## 4H-SiC (No. 186), C vacancy
DFT-r2SCAN results
transition level above valence band (+2/+1): 1.21 eV
transition level above valence band (+1/0): 1.45 eV
transition level above valence band (0/-1): 2.23 eV
transition level above valence band (-1/-2): 2.35 eV

## K3(CO3)F (R-3c), Ho on K's site
DD-RSH-CAM results
remark: further charges may be stable; 4f levels left out
transition level above valence band (+2/0): 6.98 eV
transition level below conduction band (+2/0): 2.27 eV

## InGa2As3 (No. 9), Si dopant on a Ga site, 4a position with (x, y, z) = (0.0, 0.42, -0.0)
DD-RSH-CAM results
transition level above valence band (+1/0): 1.15 eV
transition level below conduction band (+1/0): 0.00 eV

## tetragonal HfO2, native Hf interstitial
DFT-HSE06 results
remark: further charges may be stable
transition level above valence band (+4/+3): 4.18 eV
transition level below conduction band (+4/+3): 2.19 eV
transition level above valence band (+3/+2): 4.34 eV
transition level below conduction band (+3/+2): 2.03 eV
transition level above valence band (+2/+1): 4.76 eV
transition level below conduction band (+2/+1): 1.61 eV

## Be2Si2AsP3 (No. 5), C dopant on a P site, crystallographic site 2b, atomic coordinates (0, 0.23, 0.5)
DD-RSH-CAM results
transition level above valence band (0/-1): 0.06 eV
transition level below conduction band (0/-1): 1.69 eV

## Rb2CuTaSe4 (No. 70), Cu vacancy
DFT-HSE06 results
remark: further charges may be stable
transition level above valence band (+1/-1): 0.43 eV
transition level below conduction band (+1/-1): 2.47 eV

## CaWO4 (No. 88), Li dopant on a Ca site
r2SCAN with HSE06 band edges results
transition level above valence band (0/-1): 0.99 eV
transition level below conduction band (0/-1): 4.69 eV

## β-SnS (No. 63), Sn vacancy
DFT-HSE06 results
remark: By its imaginary polar vibration the perfect crystal would distort at 0 K, and these numbers are for the undistorted form
transition level above valence band (0/-1): 0.00 eV
transition level below conduction band (0/-1): 0.56 eV
transition level above valence band (-1/-2): 0.00 eV
transition level below conduction band (-1/-2): 0.56 eV

## ordered Hf0.5Zr0.5O2 (No. 7), F-Y pair (F_O–Y_Zr), alloy in an ordered configuration
DFT-r2SCAN results
transition level above valence band (+1/0): -0.08 eV
transition level above valence band (0/-2): 4.60 eV

## In3GaO6 (R-3), Ga on In's site
DFT-HSE06 results
transition level above valence band (+2/0): 0.74 eV
transition level below conduction band (+2/0): 2.26 eV

## ZnTi(BO3)2 (No. 14), H at an interstitial site
r2SCAN with HSE06 band edges results
remark: further charges may be stable
transition level above valence band (+1/0): 3.27 eV
transition level below conduction band (+1/0): 1.11 eV

## MgZnTe2 (I-42d), Zn on Te's site
DFT-HSE06 results
transition level above valence band (-1/-2): 2.55 eV
transition level below conduction band (-1/-2): 0.23 eV